{"formula": "AlZn3Sr3(010) surface", "sg": "#12", "case": "outermost layer AlZn3Sr3, subsurface AlZn3Sr3", "xc": "r2SCAN meta-GGA", "outer atoms move out from slab middle (Al) [Å]": -0.12}
{"formula": "AgAlTi2", "sg": "#123", "xc": "r2SCAN meta-GGA", "density of states within about 0.4 eV of the Fermi level [states/eV per atom]": 1.087, "highest zone-centre vibration of the computed cell [cm⁻¹]": 317.1, "energy of mixing from TiAl and TiAg in the P4/mmm structure [meV/atom]": 7.185}